| Crystal | Space group | Functional | Result |
|---|---|---|---|
| YMnInS3 | Pnma | r2SCAN+rVV10 | field gradient Vzz (In) 6.36 ×10²¹ V/m²; field gradient's asymmetry (In) 0.80; quadrupole coupling size (In) 119 MHz; highest NQR line (In) 18.7 MHz |
| AuAgSb4 | P2/m | DFT (PBEsol) | lowest optical phonon at the zone centre (negative if imaginary) 58.50 cm⁻¹ |